Calculated properties

With r2SCAN-L, we obtain for molybdenum(II) iodide in No. 64 a spin moment per Mo atom of 0.00 Bohr magnetons.